Computed values

AgTmGe2S4 [Pm, #6] by r2SCAN+rVV10 (remark: 4f moments left out) => net magnetic moment per formula unit 0.00 μB